DFT results

compound & space group & functional & result \\
\hline
beta-quartz GeO2 & P6222 & DFT-PBE & cell volume (9 atoms) 149.9 Å³ \\
In$_{2}$NiPdTi$_{2}$Zn$_{2}$ & P$\bar{4}$m2, #115 & r2SCAN+rVV10 & cell volume (8 atoms) 124.2 Å³; volume per atom 15.52 Å³ \\